Computed values

At the PBEsol level, NiPdGe2 in #31 shows a unit cell volume of 116.4 Å³ and a number of atoms in the cell of 8.
At the PET-MAD-S 1.6+D3(BJ) (machine-learned potential) level, ZnHgS2 in #156 shows a unit cell volume of 89.09 Å³ and a number of formula units Z of 1.